Calculated properties

According to G₀W₀@HSE06, the strontium vanadium oxide SrV3O8 [C2/m] has a CBM spin splitting ΔE_CBM (G₀W₀/HSE06) of 0.40 eV.

According to r2SCAN, the ytterbium zinc fluoride YbZnF4 [P2_1/c] has an ytterbium 5d occupation number per atom of 0.9, an Yb 5d-band center vs. E_F (occupied states) of -7.39 eV, an ytterbium 4f occupation number per atom of 13.5, an Yb 4f-band center vs. E_F (occupied states) of -1.07 eV, a zinc 3d occupation number per atom of 10 and a Zn 3d-band center vs. E_F (occupied states) of -7.54 eV.

According to r2SCAN, BaK2S12O12 [P2/c] has a m_e* along c of 4.0 m_0.

At the r2SCAN level, Ti2AlC [R3m] shows an average QTAIM charge of Ti of 1.42 e, an average QTAIM charge of Al of -0.76 e and an average QTAIM charge of C of -2.08 e.

At the r²SCAN+U level, Mg3Fe2O7 [Cmc21] shows an energy above the hull (EAH) of 103 meV atom⁻¹ and a mass density of 4.21 g/cc.

At the rev-vdW-DF2 level, ordered Mo0.75W0.25O3 [Cm] (remark: doubtful) shows a direction-averaged hole mass m_h (harmonic mean) of 1.750 m_0.

At the HSE06 level, a (110) slab of PdAgZn2 intermetallic [P4/mmm] (6.0 Å thick) (remark: doubtful) shows an electronic DOS in a window of about ±0.2 eV centered on the Fermi energy of 0.316 states/eV per atom.

At the r²SCAN+rVV10 shifted to the HSE06 gap level, the rubidium thallium gold sulfide RbTlAu2S2 [Amm2] shows a n_∞ of 2.53, a high-frequency relative permittivity of 6.39, a refractive index at 589 nm of 2.79, a Δn(λ → ∞) of 0.319, a birefringence at a wavelength of 589 nm of 0.332 and a direct absorption onset at α = 1 μm⁻¹ of 2.08 eV.

At the HISS level, the (10-10) surface of Cs2SrMnBr6 [P-3m1] (13.3 Å film) (remark: doubtful: it includes the strain energy of another functional's geometry) shows a surface energy of 0.06 J m⁻².

According to r2SCAN, a (001) slab of calcium nickel ruthenium oxide Ca2NiRuO6 [C2/m] (outermost layer half a plane of Ni, subsurface O) has a mean of the two principal surface stresses (tension positive) of -1.0 N/m.

According to PBEsol, Ti2MoPt intermetallic [P4/mmm] has an electronic DOS in a window of about ±0.4 eV centered on the Fermi energy of 0.705 states/eV per atom.

At the EV93 level, the sodium terbium selenide NaTbSe2 [R-3m] (-3% equibiaxial strain in (11-20)) shows a magnetization M of 1.50 Bohr magnetons per atom.

At the r²SCAN+rVV10 level, defect chalcopyrite CdAl2Te4 [I-4] (at 600 K) shows a phonon frequency below which 50% of the heat is carried for a grain size of 100 nm of 33 cm^-1 and a phonon frequency below which 90% of the heat is carried for a grain size of 100 nm of 79 cm^-1.

According to r²SCAN+rVV10, Pm-3m NbO(100) on C2/m Ga2O3(100) (remark: this method failed a lab check: work of separation) has a work per unit area to separate the interface into two free surfaces of 2.59 J m⁻².

At the r²SCAN with HSE06 band edges level, Fe on Hf's site in HfOS [P213] shows a full width at half maximum of the emission band at 300 K for hole capture at charge -2 of 0.39 eV.

According to r2SCAN, the barium zinc iridium oxide BaZnIrO5 [C2/c] has an energy above the hull (EAH) of 61 meV atom⁻¹, a cohesion energy of 4.69 eV per atom, a mass density of 7.08 g/cc and a formation energy with SOC of -1.600 eV per atom.

According to r²SCAN and r²SCAN+rVV10, C4H4CuN3O3 [Pnma] has a static dielectric constant of 6.0.

At the r2SCAN level, Ni5CuAl2 [I4/mmm] shows an Im ε_inter at ħω = 0.5 eV of 42, an Im ε_inter at ħω = 0.75 eV of 42, an Im ε_inter at ħω = 1 eV of 55, an Im ε_inter at ħω = 1.25 eV of 52, an Im ε_inter at ħω = 1.5 eV of 40 and an Im ε_inter at ħω = 2 eV of 23.

According to HSE06, PdAuAgIn [P42/mmc] has a computed band gap of 0.00 eV.

At the r2SCAN level, copper germanium telluride (Cu2GeTe3) [Imm2] (-2% equibiaxial strain in (010)) (remark: without LO-TO splitting) shows a maximum zone-center phonon frequency (no LO-TO splitting) of 223 cm^-1.

According to r²SCAN and HSE06, the gadolinium tungsten oxide Gd2WO6 [P2_12_12_1] has a C44 of 58.0 GPa, a C55 of 59.4 GPa and a C66 of 66.8 GPa.

At the r²SCAN+rVV10 level, Cs3La2DyTe6 [C2/m] shows a V_zz(La) of 2.33 ×10²¹ V/m², an asymmetry parameter of the electric field gradient at La of 0.08, a magnitude of e²qQ/h at the La site of 11.6 MHz and a highest pure quadrupole resonance frequency of lanthanum of 2.49 MHz.

According to r2SCAN, SrYPd10 [Pmmm] has an electronic DOS at the Fermi energy of 0.95 per eV per atom.

At the r2SCAN level, dolomite calcium magnesium carbonate [R-3] shows an rms atomic displacement of calcium per Cartesian direction at 298 K of 0.089 Å, an rms atomic displacement of magnesium per Cartesian direction at 298 K of 0.081 Å, an rms atomic displacement of carbon per Cartesian direction at 298 K of 0.079 Å and an rms atomic displacement of oxygen per Cartesian direction at 298 K of 0.097 Å.

According to r2SCAN, the (10-10) surface of MgSiTeO6 [P-31c] (ending in SiO2 (out of SiTeO2) over 2 O, Te (out of SiTeO2) and 2 O) has a computed forbidden gap width at the crystal surface of 1.34 eV.

According to WC, CrMn2 intermetallic [Fd-3m] has a computed band gap of 0.00 eV.

At the r2SCAN level, the barium platinum zinc arsenide Ba2Pt6ZnAs [C2/m] shows a worst-axis ρ_0λ of 57.7 ×10⁻¹⁶ Ω m².

According to HSE06, C12H6F4 [P-1] has a computed band gap of 3.54 eV.

At the r2SCAN level, the silver gold selenide Ag5AuSe3 [P-1] shows a density of states at the Fermi energy including spin-orbit interaction of 0.03 per eV per atom.

At the r²SCAN+U level, RhCoAsO6 [P-31c] shows a formation energy of -1.16 eV per atom.

At the r2SCAN level, Tm3Ru intermetallic [Pnma] shows a Drude plasma frequency of 1.89 eV, a root mean square (RMS) electron velocity on the Fermi surface of 2.56 ×10⁵ m/s, a ρ·λ of 37.6 ×10⁻¹⁶ Ω m², a minimum plasma frequency of 1.69 eV, a maximum plasma frequency of 2.14 eV and an electrical resistivity times electron mean free path (ρ·λ) for transport along the best axis of 30.6 ×10⁻¹⁶ Ω m².

According to r²SCAN+rVV10, C20H26MnN4O12S2 [P-1] has an electron density-of-states effective mass of 13 m_0, an effective DOS N_c (T = 300 K) of 1.2e+21 cm^-3, a spacing of the two lowest conduction bands in the spin channel of the CBM of 0.54 eV, an energy distance to the bottom of the conduction band of opposite spin of 0.00 eV, a hole DOS effective mass of 11 m_0 and an effective density of states for holes at T = 300 K of 8.8e+20 cm^-3.